At the r2SCAN+rVV10 level, NaCd2ScCl8 (P2/m) shows a CBM effective mass of 1.40 m_e.
At the r2SCAN+rVV10 level, ordered RbBr₀.₇₅Cl₀.₂₅ (Pm3̄m) shows a CBM effective mass of 0.40 m_e.
At the r2SCAN level, AuCuSc₂Te₄ (I4̄2m) shows a CBM effective mass of 0.44 m_e.
At the r2SCAN level, stillwellite-type lead borophosphate shows a CBM effective mass of 0.85 m_e.
According to r2SCAN+U, CaLaFeWO6 (P1) has a CBM effective mass of 3.90 m_e.
According to TASK, Al₃PAsSb (Cm) has a CBM effective mass of 0.32 m_e.
According to r2SCAN, strontium orthostannate (Pbam) has a CBM effective mass of 0.38 m_e.
According to SCAN, YScTaNbO₈ (P2) has a CBM effective mass of 2.29 m_e.
At the r2SCAN+U level, Sr₆ScCr(BO₃)₆ (R3̄) shows a CBM effective mass of 8.00 m_e.
At the r2SCAN level, cesium monofluorophosphate (Pnma) shows a CBM effective mass of 0.46 m_e.
At the r2SCAN level, bismuth oxyfluoride (Pnma) shows a CBM effective mass of 0.69 m_e.
At the r2SCAN level, scandium tungstate (P2/c) shows a CBM effective mass of 6.90 m_e.
According to r2SCAN+U, MgCrO₃ (Pnma) has a CBM effective mass of 3.20 m_e.
At the r2SCAN+rVV10 level, Sb(HF₂)F₄ (C2/m) shows a CBM effective mass of 0.89 m_e.
At the r2SCAN+U level, Mn₅W(PO₄)₆ (P1) shows a CBM effective mass of 2.50 m_e.
According to r2SCAN+rVV10, Na2InSbCl6 (R3) has a CBM effective mass of 2.10 m_e.